DFT results

Task: estimate the r²SCAN+rVV10 result for PtHgZn (Pmmm, No. 47).
Answer: volume of the conventional unit cell 58.08 Å³ and number of atoms in the cell 3